Simulation summary

Q: What does r2SCAN meta-GGA give for Fe3 Ni1 (Pm-3n)?
A: The density is 8.04 g/cm³, the energy above competing phases is 40 meV/atom, the cohesive energy is 4.69 eV/atom and the states at Fermi level is 0.71 per eV per atom.